Formula & Space group & System & Method & Remark & Result \\
\hline
manganese hafnium selenide Mn$_{2}$HfSe$_{6}$ & C2/m, #12 & - & r2SCAN+rVV10 & without LO-TO splitting & highest-frequency Γ mode without LO–TO splitting 287 cm-1 \\
copper magnesium indium sulfide CuMg$_{2}$InS$_{4}$ & I$\bar{4}$2m, #121 & H$_{i}$, in the growth that favours it most & r2SCAN with HSE06 band edges & - & E$_{form}$ (E$_{F}$ at midgap) 1.50 eV \\
Mg3ZnSe4 & P-43m & - & r2SCAN+rVV10 & - & specific isochoric heat capacity c$_{v}$ at T = 298 K 0.406 J/(g K) \\
Ag2Ga2SeSTe2 & C2 & - & DSH & - & calculated energy gap 1.7 eV \\
BaCa2Sb2 & P-3m1 & - & r2SCAN+rVV10 & - & phonon contribution to the Helmholtz free energy (T = 50 K) 21 meV per atom; phonon contribution to the Helmholtz free energy (T = 100 K) 14 meV per atom; phonon contribution to the Helmholtz free energy (T = 200 K) -13 meV per atom; phonon contribution to the Helmholtz free energy (T = 298 K) -51 meV per atom; phonon contribution to the Helmholtz free energy (T = 600 K) -214 meV per atom; phonon contribution to the Helmholtz free energy (T = 1000 K) -489 meV per atom \\
potassium plutonium oxide K$_{4}$PuO$_{5}$ & P$\bar{1}$, #2 & - & r2SCAN+U & - & nearest-neighbour bond length d(Pu–O) 1.98 angstrom; nearest-neighbour bond length d(K–O) 2.60 angstrom \\
half-Heusler VRuSb & F-43m & at 600 K & r2SCAN meta-GGA & - & median phonon MFP for thermal transport 27 nm; median group velocity of heat-carrying phonons 2.5 km s⁻¹; median relaxation time τ of the heat carriers 9.0 ps \\
Sr$_{4}$Mg$_{3}$Al intermetallic & P4/mmm, #123 & - & r2SCAN meta-GGA & metallic, and in good metals electrons carry most of the heat & Pugh ratio (K/G) 1.54; v$_{l}$ 4.01 km s⁻¹; speed of sound (transverse waves) 2.36 km s⁻¹; average acoustic velocity 2.62 km s⁻¹; T$_{Debye}$ 238 K; minimum lattice thermal conductivity 0.45 W/(m K) \\
calcium orthostannate (Ca$_{2}$SnO$_{4}$) & Pbam, #55 & Sn$_{i}$, in the growth that favours it most & r2SCAN with HSE06 band edges & further charges may be stable & formation energy at the VBM for charge state -2 13.88 eV \\
V$_{2}$O$_{3}$F & Imma, #74 & - & r2SCAN+U & - & averaged V self-IFC 355 N/m; averaged O self-IFC 212 N/m; averaged F self-IFC 128 N/m \\
MnAl5 & P6322 & - & r2SCAN meta-GGA & - & Mn 3d partial density of states at the Fermi level per eV per Mn atom 0.85; Al 3p partial density of states at the Fermi level per eV per Al atom 0.19 \\
Hf$_{3}$Sn intermetallic & Pm$\bar{3}$n, #223 & - & PET-OMat-S (machine-learned potential) & - & mean atomic volume 22 Å^3/atom \\
AgCu2TeO6 & C2/c & - & r2SCAN meta-GGA & - & energy separation to the next valence band of the same spin 0.00 eV \\
Ra4ZrTi3O12 & I4mm & - & HSE06 hybrid DFT & - & mean atomic volume 14 Å^3/atom \\
baddeleyite-type hafnium oxide & - & Sc$_{Hf}$-Sr$_{Hf}$ associate & PBE0 & the host may rearrange around Sc_Hf–Sr_Hf(-1); the host may rearrange around Sr_Hf(0) & complex binding energy (Sc$_{Hf}^{-}$ + Sr$_{Hf}^{0}$ ⇌ (Sc$_{Hf}$-Sr$_{Hf}$)$^{-}$, positive = bound) 0.63 eV \\
calcium manganese silicide CaMnSi & P4/nmm, #129 & Mn 2p core level, reference: ferromagnetic MnP, in space group 62 & r2SCAN meta-GGA & - & binding energy with respect to the top of the valence band 639.05 eV; shift in binding energy 0.35 eV; initial-state term of the binding energy shift ΔE$_{B}$ -0.07 eV; final-state part of the XPS binding energy shift 0.42 eV \\